hybrid DFT (HSE06) run on LiCdNbO4 in Cmcm finished: calculated energy band gap = 5.04 eV
DFT (r2SCAN) run on Sc2GeP in R-3m finished: calculated energy band gap = 0.00 eV
hybrid DFT (HSE06) run on InMoO4 in P-3m1 finished: calculated energy band gap = 4.09 eV
hybrid DFT (HSE06) run on K2Th2S5 in Cmce finished: calculated energy band gap = 2.00 eV